Simulation summary

Q: What does r2SCAN+SOC give for Ga$_{3}$Mg (Pm$\bar{3}$m)?
A: The cell volume V (4 atoms) is 70.77 Å³.

Task: estimate the vdW-DF-cx result for Si$_{2}$TaZr$_{2}$ (P4/mbm).
Answer: unit cell volume 173.7 Å³, number of formula units Z 2 and volume per atom 17.37 Å³

Q: What does r²SCAN give for Na2AuGaF6 (C2/m)?
A: The unit cell volume is 280.4 Å³, the number of atoms in the cell is 20 and the volume per atom is 14.02 Å³.

Task: estimate the GGA-PBEsol result for Cu3Ti (Fm-3m).
Answer: unit cell volume 199.4 Å³ and number of formula units Z 4

Task: estimate the PBE+D3(BJ) result for Pt$_{2}$SeTe$_{5}$Ti (P3m1).
Answer: volume of the conventional unit cell 218.6 Å³, number of formula units Z 1 and volume per atom 24.28 Å³

Task: estimate the r²SCAN result for AsSbY (P4/nmm).
Answer: volume of the unit cell 150.9 Å³ and number of formula units Z 2

Task: estimate the rev-vdW-DF2 result for BaBrI (P3m1).
Answer: conventional cell volume (Z = 1) 137.0 Å³

Q: What does r²SCAN give for Ag$_{5}$La$_{4}$Sr (P4/mmm)?
A: The conventional cell volume is 281.7 Å³ and the number of atoms in the cell is 10.

Q: What does rVV10 give for BrH$_{2}$I$_{3}$Tl$_{2}$ (Fmm2)?
A: The volume of the conventional unit cell (32 atoms) is 1028 Å³ and the volume per atom is 32.13 Å³.

Q: What does GGA-PBEsol give for Co$_{3}$Ni (P$\bar{6}$m2)?
A: The unit cell volume (Z = 1) is 41.41 Å³.

Q: What does r2SCAN+rVV10 give for AuV2Te6 (C2/m)?
A: The cell volume V is 476.5 Å³, the number of formula units Z is 2 and the volume per atom is 26.47 Å³.

Q: What does SevenNet-0 (machine-learned potential) give for Ca$_{2}$O$_{6}$RuZr (P4/mmm)?
A: The cell volume V (Z = 1) is 133.7 Å³ and the volume per atom is 13.37 Å³.